DFT results

## MgSbSe2I (C2/m, #12)
GW (G0W0 from PBEsol) results
theoretical lowest direct bandgap: 1.983 eV

## HfVTe4 (P2/m, #10)
r2SCAN+rVV10 results
net magnetic moment of the monolayer: 1.49 μB per formula unit
single-layer thickness (outermost atoms, center to center): 3.57 angstrom
relaxation strain of the exfoliated layer: 0.0 %
centre-to-centre layer separation in the crystal: 6.96 angstrom
shortest interlayer contact distance d_min: 4.03 angstrom

## Cu4ZrSe4 (P-43m, #215)
DFT (r2SCAN) results
V/N: 20.8 Å³/atom

## Ba2CaNbO6 (C2/m, #12), uniaxial strain ε = -1.5% along [100]
MS-PBEl results
theoretical band gap Eg: 0.00 eV

## Cd5S3Te2 (C2)
DFT (r2SCAN) results
remark: doubtful
mean electronic dielectric constant ε∞: 6.441
zero-frequency electronic refractive index (directional average): 2.538

## low-temperature LaIr2Si2 (1 0 5) surface
DFT (r2SCAN) results
work function φ: 3.49 eV

## Y2TiInN (P4/mmm, #123)
DFT (r2SCAN) results
In 5p electron count per atom (filled states): 2.6
mean energy of the filled indium 5p states measured from the Fermi level: -1.85 eV
N 2p electron count per atom (filled states): 4.2
mean energy of the filled nitrogen 2p states measured from the Fermi level: -4.25 eV

## UFeGa (P-62m, #189)
DFT (r2SCAN) results
remark: doubtful
density of states N(E) averaged over approximately EF ± 0.2 eV: 1.188 states/eV per atom
near-EF spin polarization: 51.72 %
largest on-site spin moment: 2.357 μB

## Sc5Rh6Cu (Immm, #71)
DFT (r2SCAN) results
hyperbolic bandwidth: 0.00 eV
interband ε2 averaged over 800–2500 nm: 40

## Zr6RuTe2 (P31m, #157), S_Te center, substitution level 1/6
r2SCAN+D3(BJ)-ATM results
density of states N(E) averaged over approximately EF ± 0.4 eV: 0.722 states/eV per atom

## P6222 NbGe2(10-10) on P4/nmm CaHI(001)
r2SCAN+rVV10 with HSE06 band edges results
remark: this method failed a lab check: a barrier's change between two metals on one substrate
n-type SBH: 0.695 eV
p-type SBH: 3.22 eV

## Li2Ta4O11 (R-3c)
DFT (r2SCAN) results
theoretical SOC-corrected minimum direct gap: 4.07 eV

## SiC (Cmmm, #65), external pressure of 9 GPa
PBEsol+D3(BJ) results
frequency of the lowest Γ-point optical mode (negative values denote imaginary frequencies): 203.2 1/cm

## YGaO3 (R3c, #161)
DFT (LDA) results
theoretical lowest direct bandgap: 3.865 eV

## CdIn4Sb4S (R3m, #160)
PET-OMat-S (machine-learned potential) results
bulk modulus: 39 GPa

## film of YGe (111) (Cmcm) on Na2HgO2 (001) (I4/mmm)
r2SCAN+rVV10 results
remark: this method failed a lab check: work of separation
interface separation energy: 0.73 J/m^2

## Zr2Cr3Ir (Cmcm, #63)
DFT (r2SCAN) results
density: 8.99 g cm⁻³

## MgAl2S4 (Pnma), Al vacancy, site 4a at 0 0 0
r2SCAN with HSE06 band edges results
emission FWHM at 300 K for electron capture in charge state -2: 0.42 eV

## SnTeSe (P3m1, #156), superlattice, 3/3 stacking
rev-vdW-DF2 results
density: 6.350 g cm⁻³
mean NN distance: 2.879 angstrom
lattice constant a: 4.009 angstrom
average distance from Se to its 3 nearest neighbors: 2.797 angstrom
average distance from Te to its 3 nearest neighbors: 2.991 angstrom

## beta-YF3
DFT (LDA) results
formation energy from the elements: -4.44 eV/atom
expt.: formation enthalpy = -1718.8 kJ/mol (298 K)

## NiSe2O5 (Pbcn, #60)
r2SCAN+U results
average electron effective mass: 1.30 m0

## La4AuGe (Pnma, #62)
DFT (r2SCAN) results
formation energy from the elements: -0.66 eV/atom

## Mg6HfS8 (Fm-3m), at 300 K
DFT (r2SCAN) results
phononic part of the thermal conductivity: 3.5 W m-1 K-1
lattice thermal conductivity κ_pure of isotopically pure material: 3.5 W m-1 K-1
κL at 100 nm grain size: 2.6 W m-1 K-1
lattice thermal diffusivity: 1.7 mm²/s
isochoric heat capacity per unit volume: 1.98 MJ/(m³ K)
anharmonic phonon linewidth as a percentage of phonon frequency (weighted by heat capacity): 2.2

## Cs2YbMgAs2 (P-4m2)
r2SCAN+rVV10 results
cesium electric field gradient (Vzz): 1.42 ×10²¹ V/m²
Cs-site field-gradient asymmetry parameter: 0.24
magnitude of the Cs quadrupole coupling constant: 0.118 MHz
highest ν_NQR(Cs): 0.025 MHz
magnesium electric field gradient (Vzz): 1.06 ×10²¹ V/m²
Mg-site field-gradient asymmetry parameter: 0.00